GaZn2CuS4 (I-4, #82) by r²SCAN -> unit cell volume (16 atoms) 305.0 Å³, volume per atom 19.06 Å³
Mo3Ti3Sb2 (R32, #155) by r²SCAN -> volume of the conventional unit cell (hexagonal axes, Z = 3) 399.9 Å³
AuPdCa2P2 (Amm2, #38) by r2SCAN-L -> unit cell volume 245.3 Å³, number of atoms in the cell 12
Zn3CdSe4 (P-43m, #215) by r2SCANh -> volume of the conventional unit cell 193.0 Å³, number of formula units Z 1
Pd3Pt5 (P4/mmm, #123) by MACE-MPA-0 (machine-learned potential) -> cell volume V 124.2 Å³, number of atoms in the cell 8, volume per atom 15.53 Å³
Bi2Ag3 (C2/m, #12) by HSE12s -> conventional cell volume (Z = 2) 236.1 Å³
InGe6Te8 (R-3, #148) by r2SCAN+rVV10 -> unit cell volume (hexagonal axes) 1369 Å³, number of formula units Z 3, volume per atom 30.43 Å³
GaNaGeSe4 (I-4, #82) by r2SCANh -> conventional cell volume 379.9 Å³, number of formula units Z 2, volume per atom 27.14 Å³